formula & space group & functional & remark & result \\
\hline
C₂CsKN₁₀O₄ & No. 1 & DFT-HSE06 & - & cell volume V 296.4 Å³; number of atoms in the cell 18; volume per atom 16.47 Å³ \\
SrZn2Al5 & Immm & r2SCAN+D4 & - & cell volume V 302.0 Å³; number of formula units Z 2; volume per atom 18.88 Å³ \\
Mn5O8(OH)2 & Cm & PBE+U & - & cell volume V (Z = 2) 319.3 Å³ \\
AsGeMgO₈Sb & No. 8 & DFT-r2SCAN & - & cell volume V 283.9 Å³; number of atoms in the cell 24 \\
Ga2Si2S3O3 & P1 & optB88-vdW & - & cell volume V (10 atoms) 163.8 Å³ \\
Mg₃MoO₆ & No. 146 & MS2 & - & cell volume V (hexagonal axes) 313.2 Å³; number of atoms in the cell 30 \\
BiO₆Pb₂Ta & No. 25 & r2SCAN+rVV10 & - & cell volume V 165.4 Å³; number of formula units Z 1 \\
AgAuCl4 & I4/mcm & r2SCAN+rVV10 & - & cell volume V 552.0 Å³; number of formula units Z 4; volume per atom 23.00 Å³ \\
Li2MgCdBi2 & P-4m2 & r2SCAN+rVV10 & - & cell volume V 156.1 Å³; number of formula units Z 1 \\
CrIr₆Ru & No. 123 & PET-OMat-S (machine-learned potential) & not the ground state & cell volume V 113.0 Å³; number of atoms in the cell 8 \\
C₂₆H₂₄N₆O₈ & No. 2 & r2SCAN+rVV10 & - & cell volume V 553.6 Å³; number of atoms in the cell 64 \\
Zn2STe & I-42d & PET-MAD-S 1.6 (machine-learned potential) & - & cell volume V (16 atoms) 378.9 Å³; volume per atom 23.68 Å³ \\
Si2N2O & Cmc21 & DFT-PBE & - & cell volume V (Z = 4) 243.5 Å³; volume per atom 12.18 Å³ \\
Fe₂Pt₇ & No. 69 & DFT-PBEsol & - & cell volume V 517.5 Å³; number of atoms in the cell 36 \\
fluorite-type PtSn₂ & - & rSCAN & - & cell volume V 272.7 Å³; number of formula units Z 4; volume per atom 22.72 Å³ \\
AlHfO₆Sr₂ & No. 225 & PET-OMAD-S (machine-learned potential) & - & cell volume V 488.7 Å³; number of atoms in the cell 40 \\
Li2CdSiO4 & P-42m & DFT-r2SCAN & - & cell volume V 89.52 Å³; number of atoms in the cell 8; volume per atom 11.19 Å³ \\
Bi₂BrO₄Y & No. 123 & DFT-r2SCAN & - & cell volume V 139.3 Å³; number of atoms in the cell 8 \\
Li₈NpTe₆ & No. 148 & r2SCAN+rVV10 & - & cell volume V (hexagonal axes, Z = 3) 1119 Å³; volume per atom 24.87 Å³ \\
C₁₆H₂₂Br₂N₂ & No. 2 & r2SCAN+rVV10 & - & cell volume V 392.3 Å³; number of atoms in the cell 42 \\
Al₂Rh & No. 123 & DFT-PBE & - & cell volume V 50.98 Å³; number of formula units Z 1 \\
CuIrRh₃ & No. 8 & DFT (LDA) & - & cell volume V 130.1 Å³; number of atoms in the cell 10 \\
VNb2 & Cmmm & PET-MAD-S 1.6 (machine-learned potential) & - & cell volume V 200.6 Å³; number of formula units Z 4 \\
Ag₂Al₂Y & No. 69 & DFT-HSE06 & - & cell volume V (Z = 4) 404.0 Å³ \\
RbCa2AsBr2 & P-3m1 & r2SCAN+rVV10 & - & cell volume V 185.8 Å³; number of atoms in the cell 6; volume per atom 30.96 Å³ \\
GaIn4P2As3 & Imm2 & SevenNet-l3i5+D3(BJ) (machine-learned potential) & - & cell volume V 523.1 Å³; number of formula units Z 2 \\
Cd2InGaGe2N6 & I-42d & DFT-r2SCAN & - & cell volume V (48 atoms) 630.2 Å³ \\
Bi₄GaIn₃ & No. 8 & PET-OMAD-S (machine-learned potential) & - & cell volume V 580.9 Å³; number of formula units Z 2 \\
half-Heusler yttrium platinum antimonide & - & r2SCAN+rVV10 & - & cell volume V 282.6 Å³; number of atoms in the cell 12; volume per atom 23.55 Å³ \\
alpha-Al2O3 & R-3c & r2SCAN0 & - & cell volume V (hexagonal axes) 249.6 Å³; number of atoms in the cell 30 \\
Zn4Si2O7(OH)2·H2O & Imm2 & PBE+D3 & - & cell volume V 467.2 Å³; number of atoms in the cell 40 \\
CFeY & No. 123 & DFT-r2SCAN & - & cell volume V (3 atoms) 47.52 Å³ \\